{"formula": "rhombohedral cadmium cyanamide", "sg": "R-3m", "case": "under an applied pressure of 5 GPa", "xc": "PBEsol", "remark": "doubtful", "c-axis component of the lattice thermal conductivity tensor at 300 K [W m-1 K-1]": 10.26}